cubic Zr₃NiAl₂N (Fd-3m, no. 227)
functional: DFT (r2SCAN)
shear modulus of elasticity: 115 GPa
Young's modulus (Y): 278 GPa
Poisson's ratio: 0.21
ρ: 6.12 g/cm3
bulk modulus (K): 162 GPa
universal anisotropy: 0.00

hexagonal Nd₃Ni₁₃B₂ (P6/mmm, no. 191)
functional: DFT (r2SCAN)
highest spin magnetic moment μ_spin in any atom-centred sphere with 4f moments left out: 0.49 Bohr magnetons

β-Ga2O3 (C2/m), C on O's site next to Ti on Ga's site
functional: PBE0
remark: C_O–Ti_Ga(+6) has rearranged away from the named sites; C_O–Ti_Ga(+6) may not be converged; the host may rearrange around C_O–Ti_Ga(+6); C_O(+5) may not be converged
pairing energy ((C(O)–Ti(Ga))⁶⁺ from C(O)⁵⁺ + Ti(Ga)¹⁺, > 0 is attractive): -1.41 eV

tetragonal Al₂MoO₆ (P4₂/mnm, no. 136), mobile electrons
functional: r²SCAN + spin-orbit coupling
remark: The undoped crystal's own electrons and holes change the coefficient by 10 μV/K or more up to 10¹⁸ per cm³ at 900 K, and the second set's often at heavier doping and lower temperature too. Those values hang on the gap, and on giving electrons and holes the same relaxation time. r2SCAN usually makes a gap too narrow. HSE06 gives these bands a gap of 2.21 eV
(S²σ/τ)_max at T = 300 K: 5.2 ×10¹⁰ W/(m K² s)
(S²σ/τ)_max at T = 600 K: 14 ×10¹⁰ W/(m K² s)
(S²σ/τ)_max at T = 900 K: 23 ×10¹⁰ W/(m K² s)

schafarzikite-type MgSb₂O₄, Te substitutional on Sb
functional: r²SCAN with HSE06 band edges
zero-phonon line (ZPL) for hole capture at q = 0: 2.54 eV
relaxation energy E_rel (hole capture, initial charge 0): 0.90 eV
mean phonon energy of the q → q + 1 hole-capture transition with q = 0: 54 meV
lower-bound estimate of the Huang–Rhys parameter S for hole trapping in charge state 0: 16.5
ΔE_b (classical, nonradiative hole capture, q = 0): 0.75 eV
E_em (radiative h⁺ capture, initial charge 0): 1.64 eV

tetragonal CaY₂Ag (P4mm, no. 99)
functional: DFT (r2SCAN)
principal EFG component V_zz at the Ca site: -1.41 ×10²¹ V/m²
η of the EFG at Ca: 0.00
magnitude of e²qQ/h at the Ca site: 1.39 MHz
highest-frequency Ca NQR line: 0.298 MHz
principal EFG component V_zz at the Ag site: -1.71 ×10²¹ V/m²
η of the EFG at Ag: 0.00

orthorhombic BaLaMg₄Pt₂ (Amm2, no. 38)
functional: DFT (r2SCAN)
volume-normalized absorption cross section of a small nanosphere in water (400–700 nm): 22 μm²/μm³
volume-normalized absorption cross section of a small nanosphere in water (700–1350 nm): 6.5 μm²/μm³

monoclinic Sc₄Mg₅Ni₂ (P2/m, no. 10)
functional: DFT (r2SCAN)
N_3d(E_F) of Sc in states/(eV·Sc atom): 1.03
N_3d(E_F) of Ni in states/(eV·Ni atom): 0.22